DFT results

At the PET-OMat-S (machine-learned potential) level, Ti5Cu4Pt intermetallic in No. 123 shows a unit cell volume of 148.3 Å³, a number of formula units Z of 1 and a volume per atom of 14.83 Å³.